Task: estimate the DFT (r2SCAN) result for SrS [Pm-3m].
Answer: energy offset between the first and second valence bands 2.17 eV

Q: What does r²SCAN+rVV10 give for RhGeTe3 [R-3]?
A: The energy offset between the first and second valence bands is 0.16 eV.

Task: estimate the r²SCAN+rVV10 result for K3NbS4 [Pnma].
Answer: energy offset between the first and second valence bands 0.03 eV

Q: What does r²SCAN+rVV10 give for BaAs [P-62m]?
A: The energy offset between the first and second valence bands is 0.00 eV.

Q: What does DFT (r2SCAN) give for LiCd2GaO4 [I-4]?
A: The energy offset between the first and second valence bands is 0.04 eV.

Task: estimate the r²SCAN+rVV10 result for SrGa2Se2S2 [Cccm].
Answer: energy offset between the first and second valence bands 0.09 eV

Task: estimate the DFT (r2SCAN) result for NaTiIO6 [P-31c].
Answer: energy offset between the first and second valence bands 0.00 eV

Q: What does DFT (r2SCAN) give for CsRbTlF3 [P21/m]?
A: The energy offset between the first and second valence bands is 0.54 eV.

Task: estimate the r²SCAN+rVV10 result for RbGaAl2Cl8 [R-3].
Answer: energy offset between the first and second valence bands 0.89 eV

Q: What does r²SCAN+rVV10 give for Tl2BaSnTe4 [I-42m]?
A: The energy offset between the first and second valence bands is 0.64 eV.

Q: What does DFT (r2SCAN) give for K3Rh2IrO6 [C2/m]?
A: The energy offset between the first and second valence bands is 0.12 eV.

Task: estimate the DFT (r2SCAN) result for CaGa4O7 [C2/c].
Answer: energy offset between the first and second valence bands 0.23 eV

Q: What does DFT (r2SCAN) give for Sr3Rh2O6 [R-3c]?
A: The energy offset between the first and second valence bands is 0.00 eV.

Task: estimate the DFT (r2SCAN) result for ZnGeN2 [P21/c].
Answer: energy offset between the first and second valence bands 0.00 eV

Q: What does DFT (r2SCAN) give for Li4Ra3P4 [Immm]?
A: The energy offset between the first and second valence bands is 0.15 eV.

Task: estimate the DFT (r2SCAN) result for Na6ZnS4 [P63mc].
Answer: energy offset between the first and second valence bands 0.10 eV

Task: estimate the r²SCAN+rVV10 result for MgHgBr4 [R-3m].
Answer: energy offset between the first and second valence bands 0.00 eV

Task: estimate the r²SCAN+rVV10 result for Pb4MgSe5 [R-3m].
Answer: energy offset between the first and second valence bands 0.79 eV

Q: What does DFT (r2SCAN) give for NaAgPdCl6 [P42nm]?
A: The energy offset between the first and second valence bands is 0.00 eV.

Task: estimate the DFT (r2SCAN) result for Cs4TlF5 [I4].
Answer: energy offset between the first and second valence bands 1.14 eV

Q: What does DFT (r2SCAN) give for AcHS [P63/mmc]?
A: The energy offset between the first and second valence bands is 0.48 eV.

Task: estimate the DFT (r2SCAN) result for Ag2HfTeO6 [R3].
Answer: energy offset between the first and second valence bands 0.00 eV

Q: What does DFT (r2SCAN) give for Cu10Hg3Zn2Sn5S20 [C2]?
A: The energy offset between the first and second valence bands is 0.00 eV.

Q: What does r²SCAN+rVV10 give for C15H10BrFO2S [P-1]?
A: The energy offset between the first and second valence bands is 0.01 eV.

Q: What does DFT (r2SCAN) give for Sr2CeThN4 [P2/m]?
A: The energy offset between the first and second valence bands is 0.00 eV.

Q: What does DFT (r2SCAN) give for BaLaBiO4 [Imma]?
A: The energy offset between the first and second valence bands is 0.30 eV.

Task: estimate the DFT (r2SCAN) result for Cs2BaP2O7 [P21/c].
Answer: energy offset between the first and second valence bands 0.00 eV

Task: estimate the DFT (r2SCAN) result for La3NbO4Se2F2 [Pnma].
Answer: energy offset between the first and second valence bands 0.00 eV

Q: What does r²SCAN+rVV10 give for C11H17NO2 [P21]?
A: The energy offset between the first and second valence bands is 0.00 eV.

Q: What does DFT (r2SCAN) give for Ca4ZrTi3Ge4O20 [P-1]?
A: The energy offset between the first and second valence bands is 0.13 eV.

Task: estimate the r²SCAN+rVV10 result for Rb4PoS [R-3m].
Answer: energy offset between the first and second valence bands 0.00 eV

Task: estimate the DFT (r2SCAN) result for La4YN5 [I4].
Answer: energy offset between the first and second valence bands 0.00 eV